Calculated properties

| compound | symmetry | functional | remark | result |
|---|---|---|---|---|
| Cd3SeTe2 | C2/c | DFT-r2SCAN | - | cell volume (24 atoms) 641.7 Å³ |
| trigonal niobium molybdenum ruthenium nitride (NbMo$_{2}$RuN$_{4}$) | P3m1 | DFT-r2SCAN | - | conventional cell volume (8 atoms) 81.87 Å³; volume per atom 10.23 Å³ |
| MgO2 | Immm | MS2 | - | unit cell volume (Z = 2) 57.18 Å³ |
| trigonal Ga$_{2}$Cs$_{2}$As$_{2}$O$_{7}$ | P$\bar{3}$m1 | r2SCAN+rVV10 | - | volume of the conventional unit cell (Z = 1) 250.5 Å³ |
| tetragonal lithium sodium silver oxide (LiNa$_{2}$AgO$_{2}$) | I4/mmm | MS0 | - | unit cell volume 172.8 Å³; number of atoms in the cell 12; volume per atom 14.40 Å³ |
| hexagonal rubidium lithium sulfide (RbLiS) | P6$_{3}$/mmc | PET-OMAD-S+D3(BJ) (machine-learned potential) | - | volume of the unit cell (Z = 2) 137.1 Å³ |
| BaAg2As2 | I4/mmm | HSEsol | - | cell volume V (Z = 2) 226.2 Å³ |
| RbCuCl3 | Pbcn | DFT-r2SCAN | - | unit-cell volume 518.4 Å³; number of formula units Z 4 |
| hexagonal Ti$_{2}$P$_{4}$Se | P$\bar{6}$m2 | PET-MAD-S 1.6 (machine-learned potential) | - | unit cell volume (7 atoms) 159.3 Å³ |
| Si3Ge5 | P-43m | PET-MAD-S 1.6 (machine-learned potential) | - | volume of the unit cell 174.1 Å³; number of atoms in the cell 8; volume per atom 21.76 Å³ |
| monoclinic Al$_{4}$Be$_{5}$KB$_{11}$O$_{28}$ | P2 | DFT-r2SCAN | - | unit-cell volume (Z = 1) 390.5 Å³; volume per atom 7.970 Å³ |
| tetragonal potassium sodium lithium sulfide (K$_{2}$NaLiS$_{2}$) | P$\bar{4}$m2 | DFT-r2SCAN | - | cell volume V 142.9 Å³; number of formula units Z 1; volume per atom 23.82 Å³ |
| trigonal indium gallium antimonide (In$_{2}$GaSb$_{3}$) | P3m1 | DFT-r2SCAN | - | unit-cell volume 397.7 Å³; number of atoms in the cell 12; volume per atom 33.14 Å³ |
| orthorhombic TiHfSrBaO$_{6}$ | Pmmm | DFT-PBEsol | - | cell volume V 130.8 Å³; number of formula units Z 1; volume per atom 13.08 Å³ |
| monoclinic manganese iron phosphide (MnFeP) | Pm | DFT-r2SCAN | - | unit cell volume (Z = 3) 107.1 Å³ |
| tetragonal yttrium copper phosphide (YCuP$_{2}$) | I$\bar{4}$m2 | WC | - | volume of the conventional unit cell (8 atoms) 138.3 Å³; volume per atom 17.28 Å³ |
| MgIn2GeN4 | I-42m | AM05 | - | unit cell volume (Z = 2) 221.6 Å³; volume per atom 13.85 Å³ |
| trigonal yttrium hafnium tantalum oxide (YHfTaO$_{6}$) | P$\bar{3}$1c | DFT-r2SCAN | - | conventional cell volume (18 atoms) 236.2 Å³ |
| orthorhombic lead tin selenide (PbSnSe$_{2}$) | Pmmn | PET-OMat-S (machine-learned potential) | - | cell volume 231.3 Å³; number of formula units Z 2 |
| Na3LiPo4Se4S4 | C222 | PET-MAD-S 1.6 (machine-learned potential) | - | cell volume 801.4 Å³; number of formula units Z 2 |
| orthorhombic SrMgAu$_{2}$ intermetallic | Pnma | DFT-r2SCAN | - | unit cell volume (16 atoms) 393.1 Å³ |
| rhombohedral thallium plutonium chloride (TlPuCl$_{6}$) | R$\bar{3}$ | r2SCAN+U | - | volume of the unit cell (hexagonal axes, 24 atoms) 778.1 Å³ |
| orthorhombic gallium aluminum phosphide (Ga$_{2}$AlP$_{3}$) | Imm2 | DFT-PBE | - | volume of the unit cell (Z = 2) 254.1 Å³ |
| vacancy-ordered double perovskite rubidium hexachloroplatinate(IV) | - | DFT (LDA) | - | unit cell volume (36 atoms) 870.1 Å³ |
| tetragonal BaMgAg$_{2}$In intermetallic | I$\bar{4}$m2 | DFT-r2SCAN | - | unit-cell volume (Z = 2) 266.1 Å³ |
| rhombohedral Zr$_{2}$Nb$_{4}$Fe$_{7}$ intermetallic | R$\bar{3}$m | DFT-r2SCAN | - | volume of the unit cell (hexagonal axes) 589.7 Å³; number of formula units Z 3 |
| hexagonal GaV$_{4}$GeC$_{2}$ | P$\bar{6}$m2 | DFT-HSE06 | - | volume of the unit cell (8 atoms) 92.23 Å³ |
| monoclinic MnIr$_{2}$ intermetallic | C2/m | DFT-HSE06 | not the ground state; doubtful | volume of the unit cell (Z = 4) 153.1 Å³; volume per atom 12.75 Å³ |
| CrTe2 | Pnnm | DFT-r2SCAN | not the ground state | unit cell volume 153.0 Å³; number of formula units Z 2 |
| tetragonal Cs$_{2}$Hg$_{3}$PbBi$_{4}$ intermetallic | P4mm | r2SCAN+rVV10 | - | unit cell volume (10 atoms) 370.7 Å³; volume per atom 37.07 Å³ |
| TiMnAg6 | P4/mmm | BEEF-vdW | - | cell volume 147.3 Å³; number of formula units Z 1 |
| rhombohedral GaAuNCl | R3m | vdW-DF | - | cell volume (hexagonal axes) 203.1 Å³; number of atoms in the cell 12 |